Simulation summary

r²SCAN run on monoclinic BPd5 (space group #14) finished: conventional cell volume = 331.9 Å³, number of formula units Z = 4
MACE-MPA-0 (machine-learned potential) run on cubic BNi6Y2 (space group #225) finished: conventional cell volume = 486.9 Å³, number of formula units Z = 4, volume per atom = 13.53 Å³
r²SCAN run on orthorhombic AlCuNi3Si3 (space group #25) finished: conventional cell volume (Z = 1) = 94.00 Å³
OFR2 run on tetragonal Ge2Pb3Sn (space group #119) finished: conventional cell volume (Z = 2) = 398.0 Å³
LDA run on trigonal Mo2Si (space group #164) finished: conventional cell volume = 42.59 Å³, number of formula units Z = 1
r²SCAN run on orthorhombic silver aluminum selenide (AgAlSe2) (space group #43) finished: conventional cell volume = 786.2 Å³, number of atoms in the cell = 32
PBE0 run on LaLuO3 (space group P-6m2) finished: conventional cell volume (Z = 1) = 100.1 Å³
r2SCAN+rVV10 run on Na2ZnSnS4 (space group I-42m) finished: conventional cell volume = 332.6 Å³, number of formula units Z = 2, volume per atom = 20.79 Å³
rSCAN run on cubic Ag3Ga (space group #221) finished: conventional cell volume (Z = 1) = 67.59 Å³
SevenNet-l3i5+D3(BJ) (machine-learned potential) run on triclinic Be2Br3Cl (space group #1) finished: conventional cell volume = 149.0 Å³, number of formula units Z = 1, volume per atom = 24.83 Å³
r2SCAN+rVV10 run on orthorhombic NaOH·H2O (space group #29) finished: conventional cell volume = 205.9 Å³, number of formula units Z = 4, volume per atom = 8.580 Å³
PET-OMAD-S (machine-learned potential) run on rhombohedral Ge2PbSi (space group #160) finished: conventional cell volume (hexagonal axes) = 313.0 Å³, number of atoms in the cell = 12
r2SCAN+SOC run on hexagonal yttrium monocarbide (YC) (space group #187) finished: conventional cell volume = 33.36 Å³, number of formula units Z = 1, volume per atom = 16.68 Å³
GGA-PBEsol run on CoNiAl2 (space group P4/mmm) finished: conventional cell volume (4 atoms) = 45.99 Å³
PET-OMat-S (machine-learned potential) run on orthorhombic Ba3Cl2Sn (space group #71) finished: conventional cell volume = 473.7 Å³, number of formula units Z = 2
PET-OMat-S+D3(BJ) (machine-learned potential) run on 4H-ZnS (space group P63mc) finished: conventional cell volume = 155.7 Å³, number of atoms in the cell = 8, volume per atom = 19.47 Å³
r2SCAN+D3(BJ) run on HfTeSe4 (space group C2/m) finished: conventional cell volume (Z = 2) = 320.1 Å³
GGA-PBEsol run on HfRhAs (space group Pnma) finished: conventional cell volume (12 atoms) = 190.6 Å³, volume per atom = 15.88 Å³
r²SCAN run on hexagonal AcCsO2 (space group #194) finished: conventional cell volume (8 atoms) = 182.6 Å³
SevenNet-l3i5 (machine-learned potential) run on tetragonal InMn2NaTe4 (space group #121) finished: conventional cell volume (16 atoms) = 562.3 Å³, volume per atom = 35.14 Å³
r²SCAN run on Co2In2GeO8 (space group C2/m) finished: conventional cell volume (26 atoms) = 274.3 Å³, volume per atom = 10.55 Å³
r2SCAN+SOC run on hexagonal calcium iridate (CaIrO3) (space group #182) finished: conventional cell volume = 135.6 Å³, number of formula units Z = 2, volume per atom = 13.55 Å³
PBE0 run on monoclinic Pb3S7Zn4 (space group #8) finished: conventional cell volume = 707.4 Å³, number of atoms in the cell = 28
r2SCAN+SOC run on orthorhombic Al2MoTi (space group #44) finished: conventional cell volume (8 atoms) = 124.0 Å³